Calculated properties

Mg$_{2}$GeO$_{4}$ in C2/m, using the Mg$_{2}$SnO$_{4}$ cell parameters / CAM-B3LYP (remark: doubtful: a control may not isolate what it is meant to, or may not be quite as described) / computed minimum vertical band gap: 7.896 eV / median optical excitation energy: 15.34 eV; vs lab value: Mg2GeO4 (spinel, Fd-3m): optical gap 5.1 eV (film, spectroscopic ellipsometry)
La2MgCBi in P4/mmm / r²SCAN+rVV10 / density of states at the Fermi level with spin-orbit coupling: 0.38 per eV per atom
L10-ordered GaMn / r²SCAN+DMFT at 600 K with a fixed double counting / DMFT magnetic-ion character of the band-edge states (lesser of the two edge values, 0 if there is no gap or a broad band defines it): 0.00 % / DMFT lasting moment m averaged over the Mn sites: 2.85 μ_B
Zn$_{3}$Pt$_{4}$YSr$_{2}$ in P-4m2 / r2SCAN / strontium electric field gradient (V$_{zz}$): 1.09 ×10²¹ V/m² / asymmetry parameter η of the Sr EFG tensor: 0.03 / Sr quadrupolar coupling magnitude: 8.07 MHz / Sr NQR frequency ν$_{NQR}$ (highest line): 1.35 MHz / yttrium electric field gradient (V$_{zz}$): 4.98 ×10²¹ V/m² / asymmetry parameter η of the Y EFG tensor: 0.00
C7H6N2 in P21, at 1.5 GPa / HSE06+D3 / computed bandgap energy: 4.25 eV
CoNiHgF$_{6}$ in P-31c / r²SCAN+U / mean Hg Bader volume: 18.4 Å3 / mean Ni Bader volume: 8.8 Å3 / mean Co Bader volume: 9.2 Å3 / mean F Bader volume: 13.6 Å3
Li2Ag2ZnF6 in C2/m / r2SCAN / hull distance: 30 meV atom⁻¹ / atomization energy per atom: 3.68 eV per atom / D$_{calc}$: 5.16 g cm⁻³
LuNiO3 in P21/c / r²SCAN+U / E$_{form}$: -2.48 eV per atom
Nb2Rh3Pd3 in Pmmm / r2SCAN / d$_{NN}$(Nb–Rh): 2.70 angstrom / d$_{NN}$(Rh–Pd): 2.73 angstrom / Pd–Pd nearest-neighbor distance: 2.74 angstrom
MgCaGe in Pnma, calculated at 600 K / r2SCAN / third-order anharmonic force in classically sampled thermal configurations as a percent of the harmonic force: 25 / 4ph percentage of the scattering rate of heat-carrying modes: 11 / wave-like tunneling share of κ$_{L}$ in percent: 10
PtZnMgO$_{4}$ in Imma, conduction-band electrons / r²SCAN with spin–orbit coupling / Seebeck coefficient S at room temperature and doping concentration 1e+18 cm⁻³: -413 μV K⁻¹ / Seebeck coefficient S at room temperature and doping concentration 1e+19 cm⁻³: -224 μV K⁻¹ / Seebeck coefficient S at room temperature and doping concentration 1e+20 cm⁻³: -108 μV K⁻¹ / Seebeck coefficient S at room temperature and doping concentration 1e+21 cm⁻³: -62 μV K⁻¹
CrLiS$_{2}$ in P-3m1, calculated at 600 K / r2SCAN / κ$_{lat}$ (a axis): 6.0 W/(m·K) / lattice thermal conductivity along the b axis: 6.0 W/(m·K) / κ$_{ph}$ ∥ c: 1.3 W/(m·K)